Computed values

r²SCAN+rVV10 run on ZnSeF6 in R-3 finished: heat of formation = -2.01 eV/atom
r²SCAN+rVV10 with HSE06 band edges run on PdSi(011) contact to Ba2SnO4(001) (remark: this method failed a lab check: a barrier's change between two metals on one substrate) finished: E_c − E_F at the interface = 0.858 eV, E_F − E_v at the interface = 3.56 eV
HSE06+D3 run on rutile SnO2 in P42/mnm finished: heat of formation = -1.80 eV/atom [measured: formation enthalpy = -577.6 kJ/mol (298 K)]
GFN1-xTB (tight binding) run on Ni3Si (trinickel silicide) in I4/mmm (remark: doubtful: it relaxed to a cell whose proportions differ from the given one's by over 8%) finished: average volume per atom = 12.8 Å3/atom
DFT-PBEsol run on sodium silver iodide NaAgI6 in P-1, biaxial ε_∥ = +1.5%, (001) plane finished: average volume per atom = 41.1 Å3/atom
r²SCAN with HSE06 band edges run on TiO2-II in Pbcn, Al on Ti's site finished: PL FWHM (300 K, electron capture, initial charge 0) = 0.66 eV
MGGAC run on SeS (selenium monosulfide) in P1 finished: average electron effective mass = 0.95 m_e
r²SCAN+U run on NaMnPdO4 in Imma finished: computed band gap = 0.75 eV